Simulation summary

formula & space group & system & functional & remark & result \\
\hline
monoclinic Ta$_3$SBr$_7$ & Cm, No. 8 & H in an interstitial position & r2SCAN+rVV10 with HSE06 band edges & - & unpaired-spin count for q = +1 0.00; unpaired-spin count for q = 0 1; unpaired-spin count for q = -1 0.00 \\
Ta5Ga3B & P63/mcm & - & DFT-r2SCAN & - & number of electrons in occupied 5d states per Ta atom 4.0; Ta 5d-band center vs. E$_F$ (occupied states) -2.52 eV; number of electrons in occupied 4s states per Ga atom 1.0; Ga 4s-band center vs. E$_F$ (occupied states) -7.23 eV; number of electrons in occupied 4p states per Ga atom 2.4; Ga 4p-band center vs. E$_F$ (occupied states) -3.08 eV \\
tetragonal rhodium copper germanide (RhCuGe) & P4/nmm, No. 129 & - & DFT-r2SCAN & - & electric field gradient V$_{zz}$ at Ge -0.18 ×10²¹ V/m²; electric field gradient asymmetry η at the germanium nucleus 0.00; modulus of the germanium nuclear quadrupole coupling e²Qq/h 0.874 MHz; highest Ge NQR frequency 0.146 MHz \\
SrYAgSe3 & Cmcm & - & r2SCAN+rVV10 & without LO-TO splitting & highest Γ-point phonon frequency 196 cm^-1 \\
Lu$_{0.8}$Hf$_{0.2}$O$_{1.6}$ on top of Ge & - & - & DFT-r2SCAN & a learned potential made the glass; this method failed its lab check & insulator density 9.292 g/cm³; insulator ε$_∞$ 3.752 \\
triclinic C$_{14}$H$_{10}$BrNO$_2$ & P-1, No. 2 & - & r2SCAN+rVV10 & - & mean atoms-in-molecules (AIM) basin volume for C 9.9 Å^3; mean atoms-in-molecules (AIM) basin volume for H 6.2 Å^3; mean atoms-in-molecules (AIM) basin volume for O 16.0 Å^3; mean atoms-in-molecules (AIM) basin volume for N 11.3 Å^3; mean atoms-in-molecules (AIM) basin volume for Br 33.2 Å^3 \\
cubic ZrNiPtIn intermetallic & F-43m, No. 216 & - & DFT-r2SCAN & - & ħω_p 4.64 eV; root mean square (RMS) electron velocity on the Fermi surface 4.57 ×10⁵ m/s; figure of merit ρ$_{0λ}$ 10.7 ×10⁻¹⁶ Ω m² \\
Mo$_3$Ge (100) (Pm-3n)/Mo$_5$Si$_3$ (100) (I4/mcm) interface & - & - & r2SCAN+rVV10 & - & work of separation W$_{sep}$ 4.77 J/m2; shortest distance across the interface 2.36 Å; Φ(film) − Φ(substrate) -0.524 eV \\
alphaII-vanadium oxyphosphate & - & carriers: holes & a model fitted to full electron-phonon transport (PBEsol, on bands fitted to HSE06's, with spin-orbit coupling) & - & optimal orientation-averaged p-type S²σ from a model fitted to full e-ph matrix elements 3.9 μW/(cm K²) \\
Cu2MnGaSe4 & I-4 & - & DFT-r2SCAN & metallic, and in good metals electrons carry most of the heat & ratio of bulk modulus to shear modulus 3.25; longitudinal sound velocity 4.15 km s⁻¹; transverse elastic wave velocity v$_t$ 1.94 km s⁻¹; mean sound speed 2.18 km s⁻¹; Debye temp. 232 K; minimal lattice thermal conductivity (k$_{min}$) 0.57 W/mK \\
orthorhombic CFC-13 & Cmc2$_1$, No. 36 & at 2 GPa & DFT (LDA) & - & volume 12 Å3/atom \\
trigonal rubidium sodium zinc fluoride (Rb$_3$NaZn$_2$F$_9$) & P-3m1, No. 164 & - & DFT-r2SCAN & - & average QTAIM charge of Rb 0.90 e; average QTAIM charge of Na 0.90 e; average QTAIM charge of Zn 1.62 e; average QTAIM charge of F -0.76 e \\